{"formula": "hexagonal LiSr₂Mg₃", "sg": "P6₃/mmc, No. 194", "case": "wavelength: 300, thickness: 10", "xc": "DFT-PBE", "chroma": 11, "solar absorptance αs (flat surface) [%]": 23, "daylight transmission through a film of thickness 10 nm [%]": 55, "bandwidth of hyperbolic dispersion [eV]": 0.00}
{"formula": "tetragonal Cd₃Se", "sg": "P4/mmm, No. 123", "case": "wavelength: 633, thickness: 10", "xc": "DFT-r2SCAN", "chroma": 13, "solar absorptance αs (flat surface) [%]": 38, "daylight transmission through a film of thickness 10 nm [%]": 45, "bandwidth of hyperbolic dispersion [eV]": 0.71}
{"formula": "trigonal ZnC₂", "sg": "P3̄m1, No. 164", "case": "wavelength: 633, thickness: 10", "xc": "DFT-r2SCAN", "chroma": 17, "solar absorptance αs (flat surface) [%]": 50, "T_vis (daylight, 10 nm thick film) [%]": 50, "bandwidth of hyperbolic dispersion [eV]": 1.11, "polarization contrast in reflectance at 633 nm [points]": 9}
{"formula": "orthorhombic Sc₃NiC₄", "sg": "Immm, No. 71", "case": "wavelength: 550, thickness: 10", "xc": "DFT-r2SCAN", "chroma": 7, "solar absorptance αs (flat surface) [%]": 52, "daylight transmission through a film of thickness 10 nm [%]": 45, "bandwidth of hyperbolic dispersion [eV]": 0.23}
{"formula": "trigonal RuIr₃B", "sg": "P3m1, No. 156", "case": "wavelength: 633, thickness: 10", "xc": "DFT-r2SCAN", "chroma": 2, "solar absorptance αs (flat surface) [%]": 28, "T_vis (daylight, 10 nm thick film) [%]": 12, "bandwidth of hyperbolic dispersion [eV]": 0.00, "polarization contrast in reflectance at 633 nm [points]": 1}
{"formula": "orthorhombic BaMgPt", "sg": "Pnma, No. 62", "case": "wavelength: 633, thickness: 10", "xc": "DFT-r2SCAN", "chroma": 18, "solar absorptance αs (flat surface) [%]": 43, "T_vis (daylight, 10 nm thick film) [%]": 41, "bandwidth of hyperbolic dispersion [eV]": 0.00, "polarization contrast in reflectance at 633 nm [points]": 4}
{"formula": "Nb5B8Cl2", "sg": "Immm", "case": "wavelength: 633, thickness: 10", "xc": "r2SCAN+rVV10", "chroma": 10, "solar absorptance αs (flat surface) [%]": 40, "daylight transmission through a film of thickness 10 nm [%]": 34, "bandwidth of hyperbolic dispersion [eV]": 0.27}